DFT results

Cs2MgCl4 [I4/mmm] | HSE06+BSE | binding energy of the lowest direct exciton: 0.930 eV | energy of the lowest bright exciton: 5.410 eV | refractive index at 589 nm with excitons: 1.793